Computed values

Within MACE-MPA-0 (machine-learned potential), Al1 Ga1 O3 (Cm) is found to have a unit cell volume of 205.7 Å³, a number of atoms in the cell of 20 and a volume per atom of 10.29 Å³.
C2 Rh1 Sr2 (P-3m1) was studied in DFT-r2SCAN, where its volume of the unit cell equals 104.8 Å³ and its number of atoms in the cell equals 5.
3R-silver indium oxide was studied in r2SCAN+rVV10, where its unit cell volume (hexagonal axes) equals 174.8 Å³ and its number of formula units Z equals 3.
Within DFT-PBEsol, Fe1 O1 P1 (P21/c) is found to have a unit-cell volume of 125.1 Å³, a number of atoms in the cell of 12 and a volume per atom of 10.43 Å³.
Ti4SiC3 (P63/mmc) was studied in DFT-r2SCAN, where its unit cell volume equals 184.8 Å³ and its number of formula units Z equals 2.
N31 Pm31 S1 Yb1 (P-1) was studied in HSEsol, where its conventional cell volume (Z = 1) equals 1041 Å³.
Within DFT-HSE06, Na2LiInP2 (Ibam) is found to have a cell volume of 509.0 Å³ and a number of atoms in the cell of 24.
Within optB88-vdW, niobium phosphide (P-6m2) is found to have a volume of the conventional unit cell (2 atoms) of 32.60 Å³.
Cu9 Zr1 (C2/m) was studied in DFT-r2SCAN, where its cell volume (20 atoms) equals 252.0 Å³.
Within PET-OMat-S (machine-learned potential), Mg1 Pb1 S1 Se1 (Pmm2) is found to have a conventional cell volume of 124.6 Å³ and a number of atoms in the cell of 4.
Within rSCAN, CsO (Immm) is found to have a volume of the unit cell (8 atoms) of 210.0 Å³.
Ar1 F6 Si1 Tl2 (I4/mmm) was studied in DFT-r2SCAN, where its unit cell volume equals 367.0 Å³ and its number of atoms in the cell equals 20.